First-principles data

Formula & Symmetry & Functional & Result \\
\hline
Y$_{2}$RhPt$_{3}$Ga$_{4}$ & No. 115 & r²SCAN & energy above hull 11 meV/atom; cohesive energy 5.24 eV/atom; states at Fermi level 0.61 per eV per atom; unenhanced Sommerfeld coefficient 14.5 mJ/(mol K²); density 10.47 g/cm³; formation energy with spin-orbit coupling -1.019 eV/atom \\
UH12C8O6 & P-1 & r²SCAN+rVV10 & isochoric heat capacity (50 K) 54 J/(mol K); isochoric heat capacity (100 K) 124 J/(mol K); isochoric heat capacity (200 K) 200 J/(mol K); isochoric heat capacity (298 K) 262 J/(mol K); isochoric heat capacity (600 K) 418 J/(mol K); isochoric heat capacity (1000 K) 526 J/(mol K) \\
RhGaSb & F-43m & r²SCAN & energy above hull 118 meV/atom; cohesive energy 4.05 eV/atom; states at Fermi level 0.38 per eV per atom; unenhanced Sommerfeld coefficient 2.64 mJ/(mol K²); density 8.50 g/cm³; formation energy with spin-orbit coupling -0.436 eV/atom \\
(NH$_{4}$)$_{2}$S$_{2}$O$_{8}$ & No. 14 & r²SCAN+rVV10 & vibrational entropy (50 K) 28 J/(mol K); vibrational entropy (100 K) 86 J/(mol K); vibrational entropy (200 K) 196 J/(mol K); vibrational entropy (298 K) 284 J/(mol K); vibrational entropy (600 K) 488 J/(mol K); vibrational entropy (1000 K) 676 J/(mol K) \\